Simulation summary

VTeSe (#2) by r²SCAN+rVV10 → states at the Fermi level 0.32 per eV per atom
Mo₂Cr₃B₂ (#12) by r2SCAN → states at the Fermi level 0.49 per eV per atom
TiV₄Mn₅ (#123) by r2SCAN → states at the Fermi level 0.47 per eV per atom
LaCu (#62) by r2SCAN → states at the Fermi level 0.60 per eV per atom
Mg₃Ag₄Al (#166) by r2SCAN → states at the Fermi level 0.23 per eV per atom
Sc₃As₂ (#62) by r2SCAN → states at the Fermi level 0.58 per eV per atom
SrIrIn₆ (#123) by r2SCAN → states at the Fermi level 0.32 per eV per atom
Cu₂In (#227) by r2SCAN → states at the Fermi level 0.22 per eV per atom
La₂Pd₂Si (#15) by r2SCAN → states at the Fermi level 0.31 per eV per atom
YAgGa₂ (#63) by r2SCAN → states at the Fermi level 0.36 per eV per atom
Sr₂NiIr₃Sb₄ (#115) by r2SCAN → states at the Fermi level 0.53 per eV per atom
Ba₃Pt₄As₄ (#71) by r2SCAN → states at the Fermi level 0.36 per eV per atom
MnRh6Ir (P4/mmm) by r2SCAN → states at the Fermi level 0.96 per eV per atom
Hf₂NiPtCu₂Al₂ (#115) by r2SCAN → states at the Fermi level 0.36 per eV per atom
Ag₃Zn₃Ga (#2) by r2SCAN → states at the Fermi level 0.21 per eV per atom